r²SCAN gives Zr$_2$Pt$_3$Al$_5$ (space group Cmc2$_1$, no. 36) (remark: metallic, and in good metals electrons carry most of the heat) a bulk over shear modulus of 2.31, a longitudinal sound speed of 5.16 km/s, a transverse sound speed of 2.70 km/s, a mean sound speed of 3.03 km/s, a Debye temperature of 351 K and a minimum lattice thermal conductivity of 0.89 W/(m K).

r²SCAN gives Y$_3$Sc$_3$RhSi$_2$ (space group Amm2, no. 38) a bulk over shear modulus of 1.72, a longitudinal sound speed of 5.65 km/s, a transverse sound speed of 3.23 km/s, a mean sound speed of 3.59 km/s, a Debye temperature of 378 K and a minimum lattice thermal conductivity of 0.84 W/(m K).

r²SCAN predicts that gallium(III) arsenate (GaAsO$_4$) (space group C222$_1$, no. 20) has a bulk over shear modulus of 0.89, a longitudinal sound speed of 3.45 km/s, a transverse sound speed of 2.31 km/s, a mean sound speed of 2.53 km/s, a Debye temperature of 306 K and a minimum lattice thermal conductivity of 0.75 W/(m K).

r²SCAN gives Sr$_2$AgF$_6$ (space group Cmce, no. 64) a bulk over shear modulus of 2.27, a longitudinal sound speed of 4.81 km/s, a transverse sound speed of 2.53 km/s, a mean sound speed of 2.83 km/s, a Debye temperature of 337 K and a minimum lattice thermal conductivity of 0.88 W/(m K).